compound, space group, case, functional, remark, result
AgBi₃O₂(PO₄)₂, P1, valence-band holes, HSE06+SOC, -, highest power factor over relaxation time (300 K) 12 ×10¹⁰ W/(m K² s); highest power factor over relaxation time (600 K) 19 ×10¹⁰ W/(m K² s); highest power factor over relaxation time (900 K) 20 ×10¹⁰ W/(m K² s)
C₆H₁₀ClNO₂, P1̄, -, rVV10, -, calculated smallest direct gap 4.821 eV
TlLa(SeO₃)₂, C2/c, -, DFT-r2SCAN, -, field gradient Vzz (Tl) -12.5 ×10²¹ V/m²; field gradient's asymmetry (Tl) 0.63; field gradient Vzz (La) 8.91 ×10²¹ V/m²; field gradient's asymmetry (La) 0.60; quadrupole coupling size (La) 44.4 MHz; highest NQR line (La) 9.16 MHz
CsTiPS₅, P1̄, -, DFT-HSE06, -, calculated band gap 2.11 eV
dineodymium tritelluride (Nd₂Te₃), Pnma, at a temperature of 600 K, r2SCAN+rVV10, -, median free path (heat carriers) 7.6 nm; median speed (heat carriers) 1.6 km/s; median lifetime (heat carriers) 4.5 ps
Fe₃Rh₁₂Al, P4/mmm, -, DFT-r2SCAN, -, volume 13.5 Å³/atom
MoNiRh₂, Pmmn, -, DFT-r2SCAN, -, quadrupole coupling size (Ni) 10.7 MHz; highest NQR line (Ni) 5.91 MHz; field gradient Vzz (Rh) -3.08 ×10²¹ V/m²; field gradient's asymmetry (Rh) 0.03
SrTi(BO₃)₂, R3̄, at a temperature of 600 K, DFT-r2SCAN, -, median speed (heat carriers along the best direction) 2.6 km/s; median lifetime (heat carriers along the best direction) 1.8 ps
SrLaAgSeS2, Cmcm, -, r2SCAN+rVV10 shifted to the HSE06 gap, -, refractive index at 589 nm (along a) 2.63; refractive index at 589 nm (along b) 2.57; refractive index at 589 nm (along c) 2.59
La2SiTe, P63/mmc, -, r2SCAN+rVV10, -, nearest neighbours (La–Si) 3.07 Å; nearest neighbours (La–Te) 3.35 Å
Cs₂Hg₂UBr₆, C2/m, -, r2SCAN+rVV10, -, formation energy -1.44 eV/atom
AgZrVO5, C2/c, -, r2SCAN shifted to the HSE06 gap, -, refractive index at 589 nm (nearly perpendicular to the bc plane) 2.11; refractive index at 589 nm (along b) 2.17; refractive index at 589 nm (at 3° from c) 2.22
cadmium telluromolybdate (CdMoTeO₆), P4̄2₁m, -, r2SCAN and r2SCAN+rVV10, signs depend on the cell's orientation, Pockels coefficient (r41) -4.75 pm/V; Pockels coefficient (r63) -2.09 pm/V
BaGeSe₃, Cmce, -, r2SCAN+rVV10 shifted to the HSE06 gap, -, calculated onset above band gap 0.21 eV; onset of direct absorption at 10 per μm 2.21 eV; efficiency of an ideal solar cell 0.5 μm thick by direct absorption 21.9 %
K4Mo2O6S2·3H2O, C2/c, "(110) surface, ending in H over O", DFT-r2SCAN, -, filled surface states above valence top 0.52 eV; empty surface states below conduction bottom 0.19 eV; tensile surface stress averaged over directions -0.1 N/m
Ca₇AgCu₆O₁₂Cl₄, Amm2, -, r2SCAN+rVV10, -, formation energy -2.00 eV/atom
ScAuGaAl, Pmmm, -, DFT-r2SCAN, -, mean Bader basin volume (Sc) 10.8 Å³; mean Bader basin volume (Au) 25.9 Å³; mean Bader basin volume (Ga) 18.9 Å³; mean Bader basin volume (Al) 13.4 Å³
CaHfIrO₆, P3̄1c, -, DFT-r2SCAN, -, formation energy -2.30 eV/atom
PON3F2, P-1, -, r2SCAN+rVV10, -, electron mass (at 19° from the normal to the ab plane) 7.4 m_e; electron mass (at 22° from the normal to the bc plane) 23 m_e; electron mass (at 13° from b) 47 m_e
Fr2SbH, Pnma, -, r2SCAN+rVV10, -, net magnetic moment 0.00 μB/atom
chalcopyrite In₀.₅Ga₀.₅P, -, -, DFT-r2SCAN, -, "electrons per atom (filled shells, P 3p) 3.8; band centre from the valence band top (filled shells, P 3p) -2.77 eV"
Cd₂ZnO₃, Imm2, -, GW (G₀W₀@HSE06), -, quasiparticle weight at valence top 0.75; quasiparticle weight at conduction bottom 0.82
Cs₂CdS₂, Ibam, -, G0W0 with spin-orbit coupling, -, calculated band gap 4.09 eV
Sr₇NbSi₂N₉, P2₁/m, -, DFT-r2SCAN, -, mean Bader charge (Sr) 1.47 e; mean Bader charge (Nb) 2.23 e; mean Bader charge (Si) 3.07 e; mean Bader charge (N) -2.07 e